Simulation summary

Within harmonic phonons (r2SCAN+U, with PBEsol+U's Born charges), Li2CuCoO4 (space group P2/m, monoclinic) is found to have an upper limit over lower limit of the lowest-frequency gap in the r2SCAN+U phonon spectrum (set to 1 without a gap) of 1, a zero-point vibrational energy (ZPVE) calculated with r2SCAN+U of 73.6 meV atom⁻¹, a lattice vibrational entropy at 298 K from r²SCAN+U harmonic phonons of 114.4 J/(mol K) and a r2SCAN+U harmonic constant-volume heat capacity at 298 K of 147.2 J/(mol K).